α-CaF2, F(i)–O(F) pair; PBE0 (remark: O_F–F_i(-2) is lower with its parts further apart); trap level E_t − E_v (−1/−2): 5.23 eV
kesterite Cu2ZnGeTe4, N(Te); HSE06 hybrid DFT; trap level E_t − E_v (0/−1): 0.02 eV; trap depth E_c − E_t (0/−1): 0.53 eV
CuCdGaS3 (space group Cm), Li on Cd's site; r2SCAN with HSE06 band edges; trap level E_t − E_v (0/−1): 0.07 eV; trap depth E_c − E_t (0/−1): 1.35 eV
K2Cd(SeO3)2 (space group #166), Tb(Cd); HSE06 hybrid DFT (remark: 4f levels left out); trap level E_t − E_v (+1/−1): 4.37 eV; trap depth E_c − E_t (+1/−1): 1.10 eV
ordered Sn0.875Ge0.125O2 (space group #71), F(O), Wyckoff position 8l (0, 0.19, 0.38); r2SCAN with HSE06 band edges; trap level E_t − E_v (+1/0): 2.81 eV; trap depth E_c − E_t (+1/0): 0.02 eV
Ca3N2 (space group R-3c), P on N's site; r2SCAN with HSE06 band edges; trap level E_t − E_v (+1/0): 0.22 eV; trap depth E_c − E_t (+1/0): 1.49 eV
ordered Hf0.5Ti0.5O2 (space group #13), Hf(i); HSE06 hybrid DFT; trap level E_t − E_v (+4/+3): 3.64 eV; trap depth E_c − E_t (+4/+3): 1.18 eV
ZnInGaO4 (space group R3m), Ag on In's site; r2SCAN with HSE06 band edges; trap level E_t − E_v (−1/−2): 2.93 eV; trap depth E_c − E_t (−1/−2): 0.08 eV
AgMgInF6 (space group P42nm), F vacancy, site 4c at 0.17 0.17 0.5; r2SCAN with HSE06 band edges (remark: further charges may be stable); trap level E_t − E_v (+1/−1): 2.29 eV; trap depth E_c − E_t (+1/−1): 1.31 eV
α-P3N5 (space group #15), N(i); HSE06 hybrid DFT; trap level E_t − E_v (+1/0): 1.89 eV; trap depth E_c − E_t (+1/0): 3.16 eV; trap level E_t − E_v (0/−1): 2.74 eV; trap depth E_c − E_t (0/−1): 2.31 eV; trap level E_t − E_v (−1/−3): 2.76 eV; trap depth E_c − E_t (−1/−3): 2.30 eV
chalcopyrite AgAlTe2, Si(Al); HSE06 hybrid DFT (remark: further charges may be stable); trap level E_t − E_v (+1/−1): 1.43 eV; trap depth E_c − E_t (+1/−1): 0.69 eV
Pb5ZrTi4O15 (space group #35), Tl(Pb), Wyckoff position 2a (0, 0, 0); r2SCAN with HSE06 band edges (remark: further charges may be stable); trap level E_t − E_v (+1/−1): 0.56 eV; trap depth E_c − E_t (+1/−1): 2.64 eV
rhombohedral YOF, N(O); DD-RSH-CAM; trap level E_t − E_v (0/−1): 3.93 eV; trap depth E_c − E_t (0/−1): 4.61 eV
α-quartz SiO2 (space group P3221), N on O's site next to interstitial F; PBE0 (remark: N_O–F_i can rearrange into a lower defect); trap level E_t − E_v (+1/0): 2.08 eV; trap level E_t − E_v (0/−1): 4.91 eV; trap level E_t − E_v (−1/−2): 5.45 eV
CdGaPS (space group #160), V(Cd); r2SCAN with HSE06 band edges (remark: further charges may be stable); trap level E_t − E_v (−1/−2): 1.15 eV; trap depth E_c − E_t (−1/−2): 0.98 eV
high-pressure clinoenstatite (MgSiO3) (space group C2/c), interstitial Si; DD-RSH-CAM; trap level E_t − E_v (+4/+3): 4.04 eV; trap depth E_c − E_t (+4/+3): 4.95 eV; trap level E_t − E_v (+3/+2): 4.96 eV; trap depth E_c − E_t (+3/+2): 4.03 eV; trap level E_t − E_v (+2/0): 5.95 eV; trap depth E_c − E_t (+2/0): 3.04 eV
tetragonal In2S3, In(i); r2SCAN with HSE06 band edges (remark: further charges may be stable); trap level E_t − E_v (+3/+2): 1.72 eV; trap depth E_c − E_t (+3/+2): 0.15 eV; trap level E_t − E_v (+2/+1): 1.80 eV; trap depth E_c − E_t (+2/+1): 0.07 eV; trap level E_t − E_v (+1/0): 1.85 eV; trap depth E_c − E_t (+1/0): 0.02 eV
SbP5O14 (space group Pnma), O vacancy, site 8d at 0.12 0.5 0.68; HSE06 hybrid DFT (remark: further charges may be stable); trap level E_t − E_v (+2/0): 3.07 eV; trap depth E_c − E_t (+2/0): 3.25 eV; trap level E_t − E_v (0/−2): 3.95 eV; trap depth E_c − E_t (0/−2): 2.38 eV
MgMoTeO6 (space group P21212), F on O's site, site 4c at 0.22 0.67 0.11; HSE06 hybrid DFT; trap level E_t − E_v (+1/0): 3.43 eV; trap depth E_c − E_t (+1/0): 0.76 eV; trap level E_t − E_v (0/−1): 3.54 eV; trap depth E_c − E_t (0/−1): 0.65 eV
SrCa3Hf4O12 (space group #6), Al(Hf), 2c site (0.99, 0.25, 0.46); HSE06 hybrid DFT; trap level E_t − E_v (+2/+1): 0.96 eV; trap depth E_c − E_t (+2/+1): 5.11 eV; trap level E_t − E_v (+1/−1): 1.24 eV; trap depth E_c − E_t (+1/−1): 4.83 eV
GeS (space group #11), F(S); r2SCAN+rVV10 with HSE06 band edges (remark: The perfect crystal gains by a distortion that a defect or a carrier set off in another calculation, so it is probably unstable at 0 K, and these numbers are for the undistorted form); trap level E_t − E_v (+1/−1): 0.32 eV; trap depth E_c − E_t (+1/−1): 0.14 eV
Ga2AlN3 (space group #44), V(N), 4d position, fractional coordinates 0, 0.16, 0.76; r2SCAN with HSE06 band edges; trap level E_t − E_v (0/−1): 3.54 eV; trap depth E_c − E_t (0/−1): 0.22 eV
HoAl3(BO3)4 (space group R32), N on O's site, site 9e at 0.59 0 0.5; HSE06 hybrid DFT (remark: further charges may be stable; 4f levels left out); trap level E_t − E_v (0/−1): 2.78 eV; trap depth E_c − E_t (0/−1): 4.74 eV
wurtzite-kesterite Cu2ZnSiS4, V(Si); HSE06 hybrid DFT (remark: further charges may be stable); trap level E_t − E_v (−2/−3): 2.02 eV; trap depth E_c − E_t (−2/−3): 1.04 eV; trap level E_t − E_v (−3/−4): 2.46 eV; trap depth E_c − E_t (−3/−4): 0.60 eV